Calculated properties

Task: estimate the HSE06 result for tetragonal ZnMgGe2As4 [I-4].
Answer: cell volume V 380.2 Å³, number of formula units Z 2 and volume per atom 23.76 Å³

Task: estimate the r2SCAN+rVV10 result for monoclinic Bi3SbSe6 [P2_1/m].
Answer: cell volume V (Z = 2) 584.8 Å³

Task: estimate the r2SCAN result for orthorhombic barium nickel niobium oxide Ba4NiNbO8 [Cmmm].
Answer: cell volume V (Z = 2) 432.2 Å³

Q: What does MS1 give for InGaAsBi [I212121]?
A: The cell volume V is 481.9 Å³ and the number of formula units Z is 4.

Task: estimate the PBE result for orthorhombic Sc-Ni-Al compound ScNi6Al6 [Immm].
Answer: cell volume V (26 atoms) 344.5 Å³

Q: What does LDA give for VNb2Pt [P42/mmc]?
A: The cell volume V is 126.0 Å³ and the number of formula units Z is 2.

Q: What does r2SCAN give for rhombohedral sodium strontium lithium chloride NaSr2LiCl6 [R3]?
A: The cell volume V (hexagonal axes) is 803.9 Å³, the number of formula units Z is 3 and the volume per atom is 26.80 Å³.

Q: What does PBEsol give for orthorhombic tungsten molybdenum oxide WMoO5 [Amm2]?
A: The cell volume V (Z = 2) is 183.3 Å³.